1. body-centered cubic elemental silver: MS2 (remark: doubtful: it includes the strain energy of another functional's geometry) total energy with respect to the face-centered cubic phase 40.91 meV/atom